First-principles data

With r2SCAN, we obtain for strontium sulfide (P63/mmc) a unit cell volume of 111.8 Å³ and a number of formula units Z of 2. Calculations on VMnB (P-62m) with PBE yield a unit cell volume of 86.22 Å³, a number of atoms in the cell of 9 and a volume per atom of 9.580 Å³. With PBE, we obtain for TiCr2Ge6 (C222) a unit cell volume (Z = 2) of 268.0 Å³ and a volume per atom of 14.89 Å³. With PBEsol, we obtain for Sr2PdCuAs2 (Amm2) a unit cell volume (12 atoms) of 271.1 Å³. With r2SCAN, we obtain for MgNi6Ga6 (P6/mmm) a unit cell volume of 169.9 Å³ and a number of atoms in the cell of 13. Calculations on B2 HfRu (Pm-3m) with revPBE yield a unit cell volume (Z = 1) of 34.74 Å³ and a volume per atom of 17.37 Å³. With PBEsol, we obtain for WSiC2 (P3m1) a unit cell volume of 46.21 Å³, a number of atoms in the cell of 4 and a volume per atom of 11.55 Å³. Calculations on BaAl4 (I4/mmm) with r2SCAN yield a unit cell volume of 236.7 Å³ and a number of formula units Z of 2. With r2SCAN, we obtain for Ga3AlPAs3 (P3m1) a unit cell volume (8 atoms) of 177.2 Å³. Calculations on ZrOHCl (Pmm2) with CHGNet 0.3.0 (machine-learned potential) (remark: doubtful: it relaxed to a cell whose proportions differ from the given one's by over 8%) yield a unit cell volume of 56.13 Å³ and a number of formula units Z of 1. With BLYP, we obtain for Ca2Au5Al2 (P4/mmm) a unit cell volume (Z = 1) of 201.8 Å³ and a volume per atom of 22.42 Å³. Calculations on Y6In2N (Fm-3m) with PBEsol yield a unit cell volume of 882.0 Å³, a number of atoms in the cell of 36 and a volume per atom of 24.50 Å³.